r²SCAN+rVV10 with HSE06 band edges run on YIr2(100) (Fd-3m)/RbI(100) (Fm-3m) (remark: this method failed a lab check: a barrier's change between two metals on one substrate) finished: n-type Schottky barrier = 1.22 eV, p-type Schottky barrier = 3.38 eV
r²SCAN+rVV10 with HSE06 band edges run on 1L GaTe/PtTe2 interface (remark: this method failed a lab check: a barrier's change between two contacts, against spectra) finished: n-type Schottky barrier = 0.814 eV, p-type Schottky barrier = 1.308 eV
r²SCAN with HSE06 band edges run on YIn3 on CdZnTe2(001) (remark: this method failed its lab check) finished: n-type Schottky barrier = 0.21 eV, p-type Schottky barrier = 1.27 eV
r²SCAN with HSE06 band edges run on Fe3Si on ZnTe(110) (remark: this method failed a lab check: a barrier's change between two contacts on one III–V crystal; this method failed a lab check: a barrier's change between two nitrides or other such compounds on Si or Ge) finished: n-type Schottky barrier = 1.22 eV, p-type Schottky barrier = 0.741 eV
r²SCAN+rVV10 with HSE06 band edges run on P63/mmc Zn(0001) on R-3c FeBO3(0001) (remark: this method failed a lab check: a barrier's change between two metals on one substrate) finished: n-type Schottky barrier = 0.990 eV, p-type Schottky barrier = 2.74 eV
r²SCAN+rVV10 with HSE06 band edges run on YbSi2(11-20) (P6/mmm)/BPO4(100) (I-4) (remark: this method failed a lab check: a barrier's change between two metals on one substrate) finished: n-type Schottky barrier = 1.13 eV, p-type Schottky barrier = 8.51 eV
r²SCAN+rVV10 with HSE06 band edges run on YB2(10-10) (P6/mmm)/AgScSe2(10-10) (P-3m1) (remark: this method failed a lab check: a barrier's change between two metals on one substrate) finished: n-type Schottky barrier = 1.12 eV, p-type Schottky barrier = 0.23 eV
r²SCAN+rVV10 with HSE06 band edges run on monolayer WSSe (S side down) on TiC(100) (remark: this method failed a lab check: a barrier's change between two contacts, against spectra) finished: n-type Schottky barrier = 0.593 eV, p-type Schottky barrier = 1.337 eV